Calculated properties

Task: estimate the DFT-PBEsol result for HfMn₂Ni₉ [#123].
Answer: net moment per formula unit 8.58 μB

Q: What does PBE+U give for Fe₆GdSi₆ [#191]?
A: The net moment per formula unit is 0.00 μB.

Task: estimate the DFT-PBE result for Mg6Mn16Ge6Si [Fm-3m] (remark: another spin order may be lower).
Answer: net moment per formula unit 40.40 μB

Q: What does DFT-r2SCAN give for YNi4Ru [Cmmm]?
A: The net moment per formula unit is 3.16 μB.

Task: estimate the r²SCAN+rVV10 result for InS₂Tl-III [#194].
Answer: net moment per formula unit 0.00 μB

Task: estimate the DFT (LDA) result for Be₃Mn₃Se₄Te₂ [#156] (remark: not the ground state).
Answer: net moment per formula unit 13.70 μB

Task: estimate the DFT-r2SCAN result for Fe₃H₂N₃ [#63].
Answer: net moment per formula unit 0.00 μB

Task: estimate the DFT-r2SCAN result for Hf₂S₄Se₄TaV [#12] (remark: another spin order may be lower).
Answer: net moment per formula unit 2.00 μB

Q: What does DFT-PBE give for NaCl-type SSn?
A: The net moment per formula unit is 0.00 μB.

Task: estimate the vdW-DF-cx result for orthorhombic S₂Si [#72].
Answer: net moment per formula unit 0.00 μB

Task: estimate the DFT-r2SCAN result for Cs2Mg3SnP4 [Ibam].
Answer: net moment per formula unit 0.00 μB

Q: What does r²SCAN+D4 give for AcGeTe₄ [#31]?
A: The net moment per formula unit is 0.00 μB.

Task: estimate the optB86b-vdW result for LiSbSr [#62].
Answer: net moment per formula unit 0.00 μB

Task: estimate the DFT-r2SCAN result for Li2UZr2S6 [C2/m].
Answer: net moment per formula unit 0.00 μB

Task: estimate the r²SCAN+rVV10 result for Al₂SeTe₂ [#44].
Answer: net moment per formula unit 0.00 μB

Q: What does DFT-PBEsol give for IrMn₃P [#115]?
A: The net moment per formula unit is 0.00 μB.